compound & method & remark & result \\
\hline
PbSnO3/Ba0.5Sr0.5Zr0.25Sn0.75O3 on PbSnO3(001) & a dielectric-dependent hybrid with spin–orbit coupling & this method failed a lab check: barrier for electrons & CBO (Ba0.5Sr0.5Zr0.25Sn0.75O3 relative to PbSnO3) 1.095 eV \\
β-Ga2O3/β-Al0.25Ga1.75O3 on β-Al0.25Ga1.75O3(−201) & a dielectric-dependent hybrid with spin–orbit coupling & - & CBO (β-Al0.25Ga1.75O3 relative to β-Ga2O3) 0.192 eV; calculated energy gap of β-Ga2O3 5.118 eV; calculated energy gap of β-Al0.25Ga1.75O3 5.306 eV \\
junction between Sr0.5Pb0.5TiO3 and KNbO3, strained to PrScO3 (001) & a dielectric-dependent hybrid with spin–orbit coupling & this method failed a lab check: barrier for electrons & CBO (KNbO3 relative to Sr0.5Pb0.5TiO3) -0.550 eV \\
In0.5625Al0.4375As0.5625Sb0.4375/In0.6875Ga0.3125As0.5Sb0.5 on GaSb(001) & HSE06 with spin–orbit coupling & - & CBO (In0.6875Ga0.3125As0.5Sb0.5 relative to In0.5625Al0.4375As0.5625Sb0.4375) -0.430 eV; VBO (In0.5625Al0.4375As0.5625Sb0.4375 relative to In0.6875Ga0.3125As0.5Sb0.5) -0.261 eV; calculated energy gap of In0.5625Al0.4375As0.5625Sb0.4375 0.896 eV; calculated energy gap of In0.6875Ga0.3125As0.5Sb0.5 0.205 eV \\
junction between InAs0.75Sb0.25 and CdSe, strained to CdSe (110) & HSE06 with spin–orbit coupling & this method failed a lab check: barrier for electrons & CBO (CdSe relative to InAs0.75Sb0.25) 0.176 eV \\
junction between In0.8125Ga0.1875Sb and InSb, strained to InSb (001) & HSE06 with spin–orbit coupling & a layer has next to no gap & CBO (InSb relative to In0.8125Ga0.1875Sb) 0.0590 eV; VBO (In0.8125Ga0.1875Sb relative to InSb) 0.0524 eV; calculated energy gap of In0.8125Ga0.1875Sb -0.0343 eV; calculated energy gap of InSb 0.0771 eV \\
junction between AlAs and In0.625Al0.3125Ga0.0625P, strained to In0.625Al0.3125Ga0.0625P (001) & HSE06 with spin–orbit coupling & - & CBO (In0.625Al0.3125Ga0.0625P relative to AlAs) 0.121 eV; VBO (AlAs relative to In0.625Al0.3125Ga0.0625P) 0.128 eV; calculated energy gap of AlAs 1.90 eV; calculated energy gap of In0.625Al0.3125Ga0.0625P 2.15 eV \\